Calculations on hexagonal ordered TaSe<sub>0.5</sub>S<sub>1.5</sub> in P-6m2 with r2SCAN+rVV10 yield a cell volume of 242.3 Å³ and a number of atoms in the cell of 12. Calculations on monoclinic Ag1 Nb1 O4 in P2<sub>1</sub>/c with r2SCAN yield a cell volume of 140.8 Å³, a number of formula units Z of 2 and a volume per atom of 11.73 Å³. With r2SCAN, we obtain for orthorhombic Ag2 Pd1 Sr3 in Pnma a cell volume (Z = 4) of 743.0 Å³ and a volume per atom of 30.96 Å³. With r2SCAN, we obtain for monoclinic Ag5 Al2 in C2/c a cell volume (Z = 4) of 464.8 Å³ and a volume per atom of 16.60 Å³. With PBEsol, we obtain for cubic Ni1 Pt2 in Fm-3m a cell volume (Z = 4) of 182.8 Å³ and a volume per atom of 15.23 Å³. With PBEsol, we obtain for alpha-WB in I41/amd a cell volume of 164.2 Å³, a number of atoms in the cell of 16 and a volume per atom of 10.26 Å³. With PBEsol, we obtain for orthorhombic Au2 Ga1 Y2 in Cmmm a cell volume (10 atoms) of 215.6 Å³. Calculations on hexagonal Ti1 Zn3 in P6<sub>3</sub>/mmc with r2SCAN yield a cell volume (Z = 2) of 115.3 Å³ and a volume per atom of 14.41 Å³. Calculations on orthorhombic O4 Ru1 Ti1 in Cmmm with PBEsol yield a cell volume (12 atoms) of 125.3 Å³ and a volume per atom of 10.44 Å³. With GFN1-xTB (tight binding), we obtain for tetragonal Mo1 W7 in P-4m2 a cell volume of 142.4 Å³ and a number of formula units Z of 1. With HSE06, we obtain for tetragonal Al4 As2 P1 Sb1 in P-4m2 a cell volume (8 atoms) of 190.1 Å³. With r2SCAN+rVV10, we obtain for orthorhombic Au1 Bi1 Cs2 in Cmme a cell volume of 702.1 Å³ and a number of atoms in the cell of 16.